crystal & space group & functional & result \\
\hline
Al1 In2 Sb3 & I-4m2, tetragonal & r2SCAN+rVV10 & r.m.s. amplitude of thermal vibration of In along the c-axis at T = 298 K 0.121 Å; root mean square atomic displacement (In, ⊥ c, 298 K) 0.122 Å; r.m.s. amplitude of thermal vibration of Al along the c-axis at T = 298 K 0.114 Å; root mean square atomic displacement (Al, ⊥ c, 298 K) 0.112 Å; r.m.s. amplitude of thermal vibration of Sb along the c-axis at T = 298 K 0.110 Å; root mean square atomic displacement (Sb, ⊥ c, 298 K) 0.109 Å \\
S3 Sn1 Sr1 & Cmcm, orthorhombic & r2SCAN & u_rms(Sr) along a at 298 K 0.092 Å; r.m.s. amplitude of vibration of strontium parallel to the b axis at 298 K 0.115 Å; r.m.s. amplitude of thermal vibration of Sr along the c-axis at T = 298 K 0.103 Å; u_rms(Sn) along a at 298 K 0.085 Å; r.m.s. amplitude of vibration of tin parallel to the b axis at 298 K 0.094 Å; r.m.s. amplitude of thermal vibration of Sn along the c-axis at T = 298 K 0.085 Å \\
double perovskite La2MnTiO6 & - & r2SCAN+U & u_rms(La) along a at 298 K 0.076 Å; r.m.s. amplitude of vibration of lanthanum parallel to the b axis at 298 K 0.077 Å; r.m.s. amplitude of thermal vibration of La along the c-axis at T = 298 K 0.076 Å; u_rms(Mn) along a at 298 K 0.072 Å; r.m.s. amplitude of vibration of manganese parallel to the b axis at 298 K 0.073 Å; r.m.s. amplitude of thermal vibration of Mn along the c-axis at T = 298 K 0.073 Å \\
double perovskite Sm2MgIrO6 & - & r2SCAN & u_rms(Ir) along a at 298 K 0.052 Å; r.m.s. amplitude of vibration of iridium parallel to the b axis at 298 K 0.050 Å; r.m.s. amplitude of thermal vibration of Ir along the c-axis at T = 298 K 0.051 Å; u_rms(O) along a at 298 K 0.078 Å; r.m.s. amplitude of vibration of oxygen parallel to the b axis at 298 K 0.076 Å; r.m.s. amplitude of thermal vibration of O along the c-axis at T = 298 K 0.078 Å \\
Al1 Li5 O4 & Pmmn, orthorhombic & r2SCAN & u_rms(Li) along a at 298 K 0.107 Å; r.m.s. amplitude of vibration of lithium parallel to the b axis at 298 K 0.103 Å; r.m.s. amplitude of thermal vibration of Li along the c-axis at T = 298 K 0.098 Å; u_rms(Al) along a at 298 K 0.067 Å; r.m.s. amplitude of vibration of aluminum parallel to the b axis at 298 K 0.066 Å; r.m.s. amplitude of thermal vibration of Al along the c-axis at T = 298 K 0.069 Å \\
Fe1 O1 Se1 & P21/c, monoclinic & r2SCAN & u_rms(Se) along a at 298 K 0.084 Å; r.m.s. amplitude of vibration of selenium parallel to the b axis at 298 K 0.077 Å; r.m.s. amplitude of thermal vibration of Se along the c-axis at T = 298 K 0.086 Å \\
As2 Pd1 & C2/c, monoclinic & r2SCAN & u_rms(Pd) along a at 298 K 0.094 Å; r.m.s. amplitude of vibration of palladium parallel to the b axis at 298 K 0.068 Å; r.m.s. amplitude of thermal vibration of Pd along the c-axis at T = 298 K 0.067 Å; u_rms(As) along a at 298 K 0.090 Å; r.m.s. amplitude of vibration of arsenic parallel to the b axis at 298 K 0.069 Å; r.m.s. amplitude of thermal vibration of As along the c-axis at T = 298 K 0.067 Å \\
Nd2Be2SiO7 & P-421m & r2SCAN & r.m.s. amplitude of thermal vibration of O along the c-axis at T = 298 K 0.070 Å; root mean square atomic displacement (O, ⊥ c, 298 K) 0.073 Å \\
MgPt3(SO4)6 & R3 & r2SCAN & r.m.s. amplitude of thermal vibration of Mg along the c-axis at T = 298 K 0.088 Å; root mean square atomic displacement (Mg, ⊥ c, 298 K) 0.092 Å; r.m.s. amplitude of thermal vibration of Pt along the c-axis at T = 298 K 0.081 Å; root mean square atomic displacement (Pt, ⊥ c, 298 K) 0.075 Å; r.m.s. amplitude of thermal vibration of S along the c-axis at T = 298 K 0.082 Å; root mean square atomic displacement (S, ⊥ c, 298 K) 0.082 Å \\
α-MgCl2 & - & r2SCAN+rVV10 & r.m.s. amplitude of thermal vibration of Mg along the c-axis at T = 298 K 0.152 Å; root mean square atomic displacement (Mg, ⊥ c, 298 K) 0.107 Å; r.m.s. amplitude of thermal vibration of Cl along the c-axis at T = 298 K 0.131 Å; root mean square atomic displacement (Cl, ⊥ c, 298 K) 0.115 Å \\
Al1 Ba2 S5 Sc1 & Cmc21, orthorhombic & r2SCAN+rVV10 & u_rms(Al) along a at 298 K 0.090 Å; r.m.s. amplitude of vibration of aluminum parallel to the b axis at 298 K 0.098 Å; r.m.s. amplitude of thermal vibration of Al along the c-axis at T = 298 K 0.106 Å; u_rms(S) along a at 298 K 0.093 Å; r.m.s. amplitude of vibration of sulfur parallel to the b axis at 298 K 0.102 Å; r.m.s. amplitude of thermal vibration of S along the c-axis at T = 298 K 0.104 Å \\
Co1 S3 Tl1 U1 & Cmcm, orthorhombic & r2SCAN & u_rms(Tl) along a at 298 K 0.161 Å; r.m.s. amplitude of vibration of thallium parallel to the b axis at 298 K 0.161 Å; r.m.s. amplitude of thermal vibration of Tl along the c-axis at T = 298 K 0.301 Å; u_rms(Co) along a at 298 K 0.096 Å; r.m.s. amplitude of vibration of cobalt parallel to the b axis at 298 K 0.122 Å; r.m.s. amplitude of thermal vibration of Co along the c-axis at T = 298 K 0.105 Å \\